Simulation summary

crystal & space group & case & experimental value & functional & remark & result \\
\hline
Ag$_2$CuInSe$_4$ & I$\bar{4}$2m, tetragonal & - & - & DFT-r2SCAN & - & Ag 4d contribution to N(E$_F$) in states per eV per Ag atom 0.18; Cu 3d contribution to N(E$_F$) in states per eV per Cu atom 0.76; In 5s contribution to N(E$_F$) in states per eV per In atom 0.005; In 5p contribution to N(E$_F$) in states per eV per In atom 0.026; Se 4p contribution to N(E$_F$) in states per eV per Se atom 0.66 \\
Ni3Ge2O5(OH)4 & P31m & - & - & r2SCAN+U+rVV10 & - & energy above hull (E$_{hull}$) 11 meV per atom; ρ$_{calc}$ 4.25 g cm⁻³ \\
Na$_2$CoPdO$_4$ & P2/m, monoclinic & - & - & r2SCAN+U & - & energy above hull (E$_{hull}$) 87 meV per atom; ρ$_{calc}$ 5.46 g cm⁻³ \\
Fe$_2$GaSi & P4/mmm, tetragonal & - & - & DFT-r2SCAN & - & λ at the reflectance dip 460 nm; reflectance at the dip minimum 41 % \\
Rb$_2$Mg(SO$_4$)$_2$·6H$_2$O & P2$_1$/c, monoclinic & - & refractive index = 1.469 (monoclinic, middle principal value) & r2SCAN shifted to the HSE06 gap & - & long-wavelength limit of the optical refractive index n$_∞$ 1.49; electronic dielectric constant 2.22; refractive index at a wavelength of 589 nm 1.50; optical anisotropy Δn in the long-wavelength limit 0.010; optical birefringence at 589 nm 0.011; Abbe coefficient 86 \\
Rb$_2$MnSe$_2$ & Ibam, orthorhombic & - & - & r2SCAN+rVV10 & - & C44 3.6 GPa; C55 11.5 GPa; C66 5.8 GPa \\
La$_3$YCu$_4$ & P4/mmm, tetragonal & - & - & DFT-r2SCAN & - & shortest Y–Cu distance 2.98 Å; shortest La–Cu distance 3.14 Å \\
La$_4$Ni$_2$C$_5$ & Pmm2, orthorhombic & - & - & DFT-r2SCAN & - & resistivity × MFP, worst axis 47.2 ×10⁻¹⁶ Ω m² \\
MnSc2VO6 & P1 & - & - & r2SCAN+U and HSE06 & - & electronic dielectric constant 4.90; ionic contribution to the dielectric constant 15.9; refr. index 2.21; optical anisotropy Δn 0.151; reflectance in the transparent region below the gap 0.143; electronic contribution to the polarizability 15.0 Å³ per formula unit \\
NbMo2Cr & F-43m & - & - & DFT-r2SCAN & metallic, and in good metals electrons carry most of the heat & Pugh ratio (K/G) 2.40; longitudinal acoustic velocity 6.08 km s⁻¹; shear wave velocity 3.15 km s⁻¹; average acoustic velocity 3.53 km s⁻¹; θ$_D$ 423 K; glass limit of κ$_{lat}$ 1.1 W m-1 K-1 \\
RbVP$_2$O$_7$ & P2$_1$/c, monoclinic & - & - & r2SCAN+U & - & average partial charge on rubidium by Bader partitioning 0.90 e; average partial charge on vanadium by Bader partitioning 2.09 e; average partial charge on phosphorus by Bader partitioning 3.88 e; average partial charge on oxygen by Bader partitioning -1.54 e \\
Ag(001)/Al-terminated Ti$_2$AlN(0001) stack & - & - & - & r2SCAN+rVV10 & - & ideal work of separation (W$_{sep}$) 2.35 J/m²; adhesion energy W$_{ad}$ (capped at twice the metal's surface energy) 2.35 J/m²; equilibrium contact angle 35 °; equilibrium interfacial distance d$_0$ 2.09 Å \\
ordered Mg$_{0.25}$Cd$_{0.5}$Hg$_{0.25}$S & I$\bar{4}$2m, tetragonal & +1.6% axial strain in the [100] direction & - & DFT-r2SCAN & - & energy at which optical absorption first reaches 10 per micrometre 2.971 eV; reflectance (589 nm) 19.87 %; refractive index at a wavelength of 589 nm 2.585; Im(ñ) at 589 nm 0.228; refractive index at a wavelength of 193 nm 2.401; Im(ñ) at 193 nm 1.388 \\
β-AgAlO$_2$ & - & - & - & rMGGAC & - & computed min. direct gap 1.553 eV \\
BaSnGeO$_5$ & C2/c, monoclinic & - & - & DFT-r2SCAN & - & total (electronic + ionic) dielectric constant 11.7 \\
Sc$_6$RuIn$_5$ & Cmmm, orthorhombic & - & - & DFT-r2SCAN & - & imaginary dielectric function ε$_2$ (interband only) at 3 eV 16; imaginary dielectric function ε$_2$ (interband only) at 5 eV 8.9 \\
HfNb$_2$V$_3$N$_6$ & P3m1, trigonal & neutral Hf$_\text{V}$ (site 2 of 3), 48-atom simulation cell, with respect to the elemental phases & - & DFT-HSE06 & doubtful: it includes the strain energy of another functional's geometry & ΔE$_f$ -1.49 eV \\
K$_2$NpO$_4$(O$_2$) & C2/m, monoclinic & - & - & DFT-r2SCAN & - & N$_V$ (300 K) 2.6e+20 cm^-3; E(VB) − E(VB−1) in the spin channel of the valence-band maximum 0.48 eV; absolute VBM↑–VBM↓ separation 0.33 eV \\
CrSi2-type NbGe$_2$ & - & - & - & DFT-r2SCAN & metallic, and in good metals electrons carry most of the heat & Pugh ratio (K/G) 1.33; longitudinal acoustic velocity 6.16 km s⁻¹; shear wave velocity 3.77 km s⁻¹; average acoustic velocity 4.16 km s⁻¹; θ$_D$ 490 K; glass limit of κ$_{lat}$ 1.2 W m-1 K-1 \\
SrZnO2 & Pnma & - & - & derived from HSE06, and from the study of doping limits (r2SCAN+rVV10, against HSE06's band edges) & - & separation of the n-type and p-type Fermi-level pinning energies 3.54 eV \\
HfNbV$_2$C$_4$ & Pmm2, orthorhombic & - & - & DFT-PBEsol & - & volume per atom 10.2 Å^3/atom \\
CsB9H14 & P-1 & - & - & DFT-r2SCAN & - & energy above hull (E$_{hull}$) 71 meV per atom; atomization energy per atom 3.90 eV per atom; ρ$_{calc}$ 1.68 g cm⁻³ \\
amorphous Fe73B22Si5 & - & - & - & DFT-r2SCAN & a learned potential made the glass & volumetric mass density 7.103 g cm⁻³; average coordination number 11.985; mean bond distance 2.457 Å; energy of formation -0.021 eV per atom \\
RuBiAs & P21/c & - & - & DFT-r2SCAN & - & shear modulus G 42.2 GPa; modulus of elasticity in tension 112 GPa; Poisson ratio (ν) 0.33; ρ$_{calc}$ 10 g cm⁻³; bulk modulus 110 GPa; universal elastic anisotropy index 0.98 \\